Simulation summary

With r2SCAN, we obtain for MgCdMo2O8 (magnesium cadmium molybdenum oxide) in P2 a cell volume V of 140.8 Å³ and a number of atoms in the cell of 12.

Calculations on GeSi in Fmmm with Tersoff (force field) (remark: doubtful: it relaxed to a cell whose proportions differ from the given one's by over 8%) yield a cell volume V of 360.9 Å³ and a number of formula units Z of 8.

Calculations on MgZnHgTe3 in C222 with PET-MAD-S 1.6 (machine-learned potential) yield a volume of the conventional unit cell of 778.4 Å³ and a number of formula units Z of 4.

With PBE0, we obtain for OsSb2 (osmium antimonide) in Pnnm a unit cell volume of 127.5 Å³ and a number of formula units Z of 2.

With r2SCAN, we obtain for Nb5Ga2Sb (niobium gallium antimonide) in I4/mcm a conventional cell volume (32 atoms) of 565.1 Å³.

Calculations on Sr2SnTiO6 (strontium tin titanium oxide) in Pmm2 with r2SCAN yield a unit cell volume (10 atoms) of 127.7 Å³.

Calculations on Al2CdLi2MgP4 in I-4 with r2SCAN yield a unit cell volume (20 atoms) of 383.8 Å³.

Calculations on Au2GeMoO6 in C2221 with r2SCAN+rVV10 yield a unit cell volume of 2187 Å³, a number of formula units Z of 16 and a volume per atom of 13.67 Å³.

With PBE+U, we obtain for MnTlF5 (manganese thallium fluoride) in Pnma a cell volume V (Z = 4) of 456.4 Å³.

Calculations on GeO8SiSn2 in Immm with SevenNet-l3i5 (machine-learned potential) yield a unit cell volume of 255.6 Å³, a number of formula units Z of 2 and a volume per atom of 10.65 Å³.

Calculations on PtO(OH)2 in P212121 with r2SCAN yield a unit-cell volume (Z = 4) of 201.6 Å³.

With PBE, we obtain for BaPt2 in P6/mmm a unit cell volume (3 atoms) of 79.17 Å³.

With r2SCAN, we obtain for Tl2Cu3O4 in I4/mmm a conventional cell volume of 307.1 Å³, a number of formula units Z of 2 and a volume per atom of 17.06 Å³.

Calculations on Os in P63/mmc with r2SCAN, at 300 K with vibrations yield a unit cell volume (2 atoms) of 28.16 Å³.

Calculations on ZrFeH in Pmma with PBEsol yield a unit-cell volume (6 atoms) of 66.89 Å³.

Calculations on the Ir-Ni-Cu-Ag compound IrNiCu4Ag in Cm with MACE-MPA-0 (machine-learned potential) yield a cell volume V of 183.0 Å³, a number of atoms in the cell of 14 and a volume per atom of 13.07 Å³.

Calculations on WRu3 in I4/mmm with r2SCAN yield a volume of the unit cell of 112.9 Å³ and a number of formula units Z of 2.

With rVV10, we obtain for BrRhTe in C2/m a cell volume of 308.0 Å³ and a number of atoms in the cell of 12.

Calculations on Sc2CuAl3 in P-6m2 with PBEsol yield a volume of the conventional unit cell (Z = 1) of 103.1 Å³.

With MACE-MPA-0 (machine-learned potential), we obtain for the Fe-Ni compound FeNi in R-3m a volume of the unit cell (hexagonal axes, Z = 3) of 68.58 Å³.

Calculations on BaCoMnOSe2 in P21/m with r2SCAN yield a cell volume of 277.7 Å³ and a number of atoms in the cell of 12.

With r2SCAN+rVV10, we obtain for AsCl2Rh in P3m1 a volume of the unit cell of 85.72 Å³ and a number of formula units Z of 1.

Calculations on CGeSiSn in Pmm2 with PBE yield a cell volume of 74.08 Å³, a number of atoms in the cell of 4 and a volume per atom of 18.52 Å³.

Calculations on In5N4As in Imm2 with SevenNet-l3i5 (machine-learned potential) yield a conventional cell volume of 363.3 Å³ and a number of atoms in the cell of 20.

With PET-MAD-S 1.6 (machine-learned potential), we obtain for Li3ScF2Cl4 in I4/mmm a volume of the unit cell (Z = 2) of 502.6 Å³.

With r2SCAN, we obtain for ZnTiN2 (zinc titanium nitride) in P3m1 a unit cell volume (Z = 1) of 42.32 Å³.

With r2SCAN, we obtain for Li3U4O12 (lithium uranium oxide) in Im-3 a cell volume V of 513.8 Å³ and a number of formula units Z of 2.

With HSE06, we obtain for Zn3Al2S5Se in R3 a cell volume V (hexagonal axes) of 710.3 Å³ and a number of formula units Z of 3.

With SevenNet-l3i5 (machine-learned potential), we obtain for Zr3HfO8 (zirconium hafnium oxide) in Pmmm a unit-cell volume of 135.1 Å³ and a number of formula units Z of 1.

Calculations on ScCu2O4 (scandium copper oxide) in I41/a with PBEsol yield a unit cell volume of 273.1 Å³, a number of atoms in the cell of 28 and a volume per atom of 9.753 Å³.

Calculations on SrLaAsTe in R3m with r2SCAN+rVV10 yield a volume of the unit cell (hexagonal axes, Z = 3) of 396.8 Å³.

Calculations on the Sc-Ni-In compound ScNi4In in F-43m with r2SCAN yield a conventional cell volume (24 atoms) of 319.2 Å³ and a volume per atom of 13.30 Å³.